Simulation summary

r²SCAN+rVV10 predicts that CaGeS2 (P21/m, monoclinic) has a mean electron effective mass of 0.63 m_e.

r²SCAN+rVV10 gives Cs2BeCrS4 (Fddd) a mean phonon frequency (Cs) of 57 cm-1, a mean phonon frequency (Be) of 436 cm-1, a mean phonon frequency (Cr) of 271 cm-1 and a mean phonon frequency (S) of 222 cm-1.

r2SCAN predicts that Al2CTe (I-42d, tetragonal) has a lowest optical phonon at the zone centre (negative if imaginary) of 119.7 cm⁻¹, a mean lattice thermal conductivity at 300 K of 20.41 W/(m K), a lattice thermal conductivity across the c axis at 300 K of 19.86 W/(m K), a lattice thermal conductivity along the c axis at 300 K of 21.51 W/(m K) and a mean lattice thermal conductivity at 300 K with a single isotope of each element of 21.70 W/(m K).

r2SCAN gives LiBaYO3 (Cmcm, orthorhombic) an energy above hull of 0.0 meV/atom, a cohesive energy of 5.77 eV/atom and a density of 5.32 g/cm³.

r2SCAN predicts that melilite-type Y2Be2GeO7 has a largest shear thickness coupling k2 of 0.6 %, a largest clamped film e31f of 0.27 C/m² and a largest harvesting figure of 0.65 GPa.

PBEsol gives PbLaZnNbO6 (R3) a theoretical smallest direct gap of 3.143 eV.

r2SCAN gives Co3Si (I-4) a largest atomic moment of 1.74 μB, a magnetisation of 1.07 T, a size of the spin polarisation at Fermi level of 27 % and a lead of parallel spins over the best other order of 87 meV per magnetic atom.

r²SCAN with HSE06 band edges predicts that a N-on-Bi antisite (NBi) in antiperovskite Ca3BiN (Pm-3m, cubic) (at the defect's most favorable μ limit) has a formation energy with Fermi level at valence band top (charge 0) of 2.18 eV, a formation energy with Fermi level at valence band top (charge -1) of 3.36 eV and a formation energy with Fermi level at valence band top (charge -2) of 5.18 eV.